crystal & symmetry & method & result \\
\hline
rhombohedral TaMo$_4$ & R-3m & PET-OMAD-S (machine-learned potential) & conventional cell volume (hexagonal axes) 243.2 Å³; number of atoms in the cell 15 \\
rhombohedral PdPtTe$_3$ & R-3m & vdW-DF3-opt2 & cell volume V (hexagonal axes, Z = 6) 717.9 Å³ \\
tetragonal Er$_2$Fe$_3$Si$_5$ & P4/mnc & DFT (r2SCAN) & volume of the unit cell (40 atoms) 572.4 Å³; volume per atom 14.31 Å³ \\
TiNbMoRh & F-43m & DFT (r2SCAN) & cell volume V 250.6 Å³; number of atoms in the cell 16 \\
tetragonal Rh$_3$Si & P4/mmm & DFT-PBEsol & volume of the unit cell (4 atoms) 52.49 Å³; volume per atom 13.12 Å³ \\
orthorhombic TmHo$_2$Co$_2$Ge$_7$ & Amm2 & DFT-PBE & unit-cell volume (Z = 2) 437.5 Å³ \\
Ge3SiO8 & R-3 & PET-OMat-S+D3(BJ) (machine-learned potential) & unit cell volume (hexagonal axes) 305.4 Å³; number of formula units Z 3 \\
rhombohedral InS & R-3m & rev-vdW-DF2 & volume of the unit cell (hexagonal axes, 12 atoms) 321.5 Å³; volume per atom 26.79 Å³ \\
tetragonal Ag$_8$Ni & I4/mmm & r²SCAN+rVV10 & conventional cell volume (18 atoms) 291.0 Å³ \\
orthorhombic BaNi$_2$Si & Pmmn & HSE12 & unit cell volume (8 atoms) 156.6 Å³ \\
Zr2TiV6Mn3 & Immm & DFT (r2SCAN) & unit cell volume (24 atoms) 340.4 Å³ \\
gamma-LiAlO$_2$ & - & PET-OMat-S (machine-learned potential) & volume of the conventional unit cell (Z = 4) 171.6 Å³ \\
orthorhombic BaRhSi$_3$ & Fmm2 & hybrid DFT (HSE06) & unit cell volume (Z = 4) 381.2 Å³ \\
hexagonal NbW$_2$B$_6$ & P6/mmm & DFT (r2SCAN) & cell volume V (Z = 1) 80.01 Å³ \\
RbGaSbH & P3m1 & r²SCAN+rVV10 & cell volume V (Z = 1) 102.8 Å³ \\
hexagonal YAuGe & P6$_3$mc & SevenNet-0 (machine-learned potential) & volume of the unit cell 128.2 Å³; number of atoms in the cell 6 \\